Computed values

tetragonal BaCs₂I₂Cl₂ (I4/mmm)
functional: r2SCAN+rVV10
energy above the ground-state hull: 97 meV/atom
cohesive energy of the solid: 3.56 eV atom⁻¹
crystallographic density Dx: 3.61 g/cm^3
formation energy with SOC: -2.224 eV atom⁻¹

rhombohedral AcCu₃Tl₂F₁₂ (R3̄m)
functional: hybrid DFT (HSE06)
computed single-spin-channel band gap: 6.19 eV

Hg4BeSe5 (I-4), Se vacancy, site 2c at 0 0.5 0.25, in the growth that favours it most
functional: r2SCAN+rVV10 with HSE06 band edges
remark: further charges may be stable
formation energy E_f of the defect with charge +2 for a Fermi level at the top of the valence band: -0.03 eV
formation energy E_f of the defect with charge 0 for a Fermi level at the top of the valence band: 0.87 eV

K2ScTlI6 (R3)
functional: PET-OMAD-S (machine-learned potential)
lowest optical-branch frequency at the BZ center (negative for an imaginary mode): 27.92 cm-1